r2SCAN predicts that the Ta-Mn-Ru compound Ta3MnRu4 (space group Pmmm) has a density of states at the Fermi energy of 0.40 per eV per atom.
r2SCAN+rVV10 predicts that CsDyCdTe3 (cesium dysprosium cadmium telluride) (space group Cmcm) (300 K) has a median velocity of phonons carrying heat along the best-conducting direction of 1.1 km s⁻¹ and a τ_median of heat carriers along the axis of largest κ of 12 ps.
r2SCAN gives SmIrSb (samarium iridium antimonide) (space group Pnma) an absorption cross section per particle volume (C_abs/V) for a small sphere immersed in water, 400 to 700 nm of 15 μm²/μm³ and an absorption cross section per particle volume (C_abs/V) for a small sphere immersed in water, 700 to 1350 nm of 7.4 μm²/μm³.
PBEsol+DMFT predicts that FeSi2 (space group P4/mmm) has a maximum long-time d-shell magnetic moment in the paramagnetic phase of 0.199 μ_B, a max. instantaneous d moment of 1.573 μ_B and an effective mass enhancement of 1.348.
r2SCAN predicts that the Mn-Ir compound MnIr (space group P-6m2) has a theoretical density of 14.73 g/cm3, an E_hull (compound itself excluded from the hull) of 114 meV/atom, a cohesive energy of 5.53 eV/atom and a total density of states (TDOS) at E_F of 0.48 per eV per atom.
r2SCAN gives the Hf-Mn-Au compound Hf2MnAu (space group P4/mmm) a spectral width of the hyperbolic regime of 0.00 eV and a mean imaginary part of the interband dielectric function from 800 to 2500 nm of 46.
r2SCAN with HSE06 band edges predicts that an O-site vacancy in AuOF (space group R-3) (remark: further charges may be stable) has a no. of unpaired e⁻ (charge 0) of 0.00 and a no. of unpaired e⁻ (charge -1) of 1.
r2SCAN gives Y2ZnTiO6 (yttrium zinc titanium oxide) (space group R3) (600 K) an upper cut-off frequency enclosing 50% of the integrated spectral thermal conductivity κ(ω) of 62 cm⁻¹ and an upper cut-off frequency enclosing 90% of the integrated spectral thermal conductivity κ(ω) of 161 cm⁻¹.
r2SCAN+rVV10 with HSE06 band edges gives the S self-interstitial in HgCd2S3 (mercury cadmium sulfide) (space group Cc) (defect formation energy minimized over growth conditions) an energy of formation for net charge +4 with the electron chemical potential at the VBM of 1.06 eV, an energy of formation for net charge +3 with the electron chemical potential at the VBM of 0.67 eV, an energy of formation for net charge +2 with the electron chemical potential at the VBM of 0.55 eV, an energy of formation for net charge +1 with the electron chemical potential at the VBM of 0.87 eV and an energy of formation for net charge 0 with the electron chemical potential at the VBM of 1.47 eV.
r2SCAN+rVV10 predicts that the BaF2(111) (Fm-3m)/ZrSe2(0001) (P-3m1) interface has a work per unit area to separate the interface into two free surfaces of 0.239 J/m^2, a d_min (film–substrate) of 3.01 Å and an interfacial dipole of -0.102 eV.
r2SCAN with HSE06 band edges predicts that La on the Ca site in layered perovskite Ca3Ti2O7 (Wyckoff position 4a (0, 0.25, 0)) (remark: further charges may be stable) has a no. of unpaired e⁻ (charge +1) of 0.00 and a no. of unpaired e⁻ (charge 0) of 1.
r2SCAN predicts that antiperovskite Fe3CuN has a modulus of elasticity in shear of 40 GPa.